Simulation summary

intermetallic VMoPt8 (space group #83) by r²SCAN => volume 15.0 Å³ per atom
lutetium rhodium carbide LuRh3C (space group #221) by HSE06 + spin-orbit coupling => undoped Seebeck coefficient (300 K) -11 μV/K, undoped Seebeck coefficient (600 K) -7 μV/K, undoped Seebeck coefficient (900 K) 8 μV/K